Simulation summary

| Formula | Functional | Remark | Result |
|---|---|---|---|
| GaAs(100) [F-43m] on top of K2MgH4(001) [I4/mmm] | r2SCAN+rVV10 with HSE06 band edges | - | valence-band edge of GaAs above that of K2MgH4 2.52 eV; conduction-band edge of GaAs above that of K2MgH4 -0.779 eV |
| Dy2O3(110) [Ia-3] on top of CdSe(110) [F-43m] | r2SCAN+rVV10 with HSE06 band edges | 4f levels left out | valence-band edge of Dy2O3 above that of CdSe -1.11 eV; conduction-band edge of Dy2O3 above that of CdSe 2.99 eV |
| AlInP2(112) [P-4m2] [zincblende (110)] on top of NiFe2O4(100) [Imma] [spinel (110)] | r2SCAN+rVV10 with HSE06 band edges | - | valence-band edge of AlInP2 above that of NiFe2O4 0.45 eV; conduction-band edge of AlInP2 above that of NiFe2O4 0.12 eV |
| InAs(110) [F-43m] on top of InGaSb2(100) [P-4m2] [zincblende (110)] | r2SCAN+rVV10 with HSE06 band edges | not checked against measurements | valence-band edge of InAs above that of InGaSb2 -0.64 eV; conduction-band edge of InAs above that of InGaSb2 -0.46 eV |